When Ba2SrPbPt2O6 in Cm (-0.8% biaxial strain in the (010) plane) is calculated with SevenNet-l3i5 (machine-learned potential), the lowest Γ-point phonon frequency excluding acoustic modes (imaginary reported as negative) is -33.14 cm-1. When Be4Se3O in Amm2 is calculated with GFN1-xTB (tight binding), the lowest Γ-point phonon frequency excluding acoustic modes (imaginary reported as negative) is -299.8 cm-1. We ran r2SCAN on Y6MoO12 in R-3 (+1.5% uniaxial strain along [11-20]) and found that its lowest Γ-point phonon frequency excluding acoustic modes (imaginary reported as negative) is 106.7 cm-1, its average high-frequency dielectric constant is 4.455 and its long-wavelength index of refraction (isotropic average) is 2.111. We ran r2SCAN on Na2ScSbTe4 in P2/m and found that its lowest Γ-point phonon frequency excluding acoustic modes (imaginary reported as negative) is 48.52 cm-1, its average high-frequency dielectric constant is 10.60 and its long-wavelength index of refraction (isotropic average) is 3.255. We ran SOGGA11 on CdHg3ZnSe5 in Imm2 and found that its lowest Γ-point phonon frequency excluding acoustic modes (imaginary reported as negative) is 24.90 cm-1. We ran PBEsol on MgSiAs2 in Pna21 and found that its lowest Γ-point phonon frequency excluding acoustic modes (imaginary reported as negative) is 56.16 cm-1, its average high-frequency dielectric constant is 10.14 and its long-wavelength index of refraction (isotropic average) is 3.184. When Ga6AlBi7 in R3m is calculated with r2SCAN (remark: metallic, and in good metals electrons carry most of the heat; the lattice part leaves out scattering by electrons, so may be too high), the lowest Γ-point phonon frequency excluding acoustic modes (imaginary reported as negative) is 19.40 cm-1 and the c-axis component of the lattice thermal conductivity tensor at 300 K is 13.58 W m⁻¹ K⁻¹. We ran PET-OMat-S (machine-learned potential) on La3Ag in P4/mmm and found that its lowest Γ-point phonon frequency excluding acoustic modes (imaginary reported as negative) is 45.84 cm-1. When CuAlCOCl4 in P-1 (+1% uniaxial strain along [100], other dimensions held) is calculated with rVV10, the lowest Γ-point phonon frequency excluding acoustic modes (imaginary reported as negative) is 29.71 cm-1. When Pt4S2Se5Te in P3m1 is calculated with r2SCAN+D3(BJ), the lowest Γ-point phonon frequency excluding acoustic modes (imaginary reported as negative) is 20.43 cm-1. We ran PBEsol on SrAgIn in Imm2 and found that its lowest Γ-point phonon frequency excluding acoustic modes (imaginary reported as negative) is 63.80 cm-1. When Mg3Pt2Au in P4/mmm (+1.5% biaxial strain in the (110) plane) is calculated with PBEsol, the lowest Γ-point phonon frequency excluding acoustic modes (imaginary reported as negative) is 55.54 cm-1. We ran r2SCAN on Sr3CaN2Cl2 in R-3m and found that its lowest Γ-point phonon frequency excluding acoustic modes (imaginary reported as negative) is 78.13 cm-1, its average high-frequency dielectric constant is 4.477 and its long-wavelength index of refraction (isotropic average) is 2.116. When ZrHf2S3Se3 in P3m1 (on the lattice of ZrPt2S3Se3) is calculated with rVV10, the lowest Γ-point phonon frequency excluding acoustic modes (imaginary reported as negative) is 35.90 cm-1. When CdBi2HfO6 in R3 is calculated with r2SCAN+D3(BJ)-ATM, the lowest Γ-point phonon frequency excluding acoustic modes (imaginary reported as negative) is 74.92 cm-1, the average high-frequency dielectric constant is 5.378, the long-wavelength index of refraction (isotropic average) is 2.319 and the refractive index difference ne − no is -0.094. We ran PBEsol on GaAl4Sb5 in I-4m2 and found that its lowest Γ-point phonon frequency excluding acoustic modes (imaginary reported as negative) is 46.57 cm-1.